Simulation summary

hexagonal Ba₃GaN₃ in P6₃/m, no. 176, 600 K
functional: r²SCAN
lattice thermal conductivity within one 100 nm grain (a): 0.87 W/(m K)
lattice thermal conductivity within one 100 nm grain (b): 0.87 W/(m K)
lattice thermal conductivity within one 100 nm grain (c): 1.4 W/(m K)

trigonal AgZnGaF₆ in P3̄1c, no. 163, 300 K
functional: r²SCAN
lattice thermal conductivity within one 100 nm grain (a): 1.8 W/(m K)
lattice thermal conductivity within one 100 nm grain (b): 1.8 W/(m K)
lattice thermal conductivity within one 100 nm grain (c): 0.87 W/(m K)

Sr3P6O6N8 in P-3, at 300 K
functional: r²SCAN
lattice thermal conductivity within one 100 nm grain (a): 3.1 W/(m K)
lattice thermal conductivity within one 100 nm grain (b): 3.1 W/(m K)
lattice thermal conductivity within one 100 nm grain (c): 1.5 W/(m K)

trigonal BaGeIrO₆ in P312, no. 149, 600 K
functional: r²SCAN
lattice thermal conductivity within one 100 nm grain (a): 2.8 W/(m K)
lattice thermal conductivity within one 100 nm grain (b): 2.8 W/(m K)
lattice thermal conductivity within one 100 nm grain (c): 1.4 W/(m K)

orthorhombic MgMnO₃ in Pnma, no. 62, 600 K
functional: r²SCAN+U
lattice thermal conductivity within one 100 nm grain (a): 3.3 W/(m K)
lattice thermal conductivity within one 100 nm grain (b): 3.6 W/(m K)
lattice thermal conductivity within one 100 nm grain (c): 3.1 W/(m K)

tetragonal Ba₃SiS₅ in I4/mcm, no. 140, 300 K
functional: r²SCAN+rVV10
lattice thermal conductivity within one 100 nm grain (a): 0.79 W/(m K)
lattice thermal conductivity within one 100 nm grain (b): 0.79 W/(m K)
lattice thermal conductivity within one 100 nm grain (c): 0.85 W/(m K)

orthorhombic AgMnPdO₄ in Imma, no. 74, 300 K
functional: r²SCAN+U
lattice thermal conductivity within one 100 nm grain (a): 3.7 W/(m K)
lattice thermal conductivity within one 100 nm grain (b): 4.6 W/(m K)
lattice thermal conductivity within one 100 nm grain (c): 2.3 W/(m K)

Sr2BiAlS5 in Cmc21, at 300 K
functional: r²SCAN
lattice thermal conductivity within one 100 nm grain (a): 2.2 W/(m K)
lattice thermal conductivity within one 100 nm grain (b): 0.64 W/(m K)
lattice thermal conductivity within one 100 nm grain (c): 0.72 W/(m K)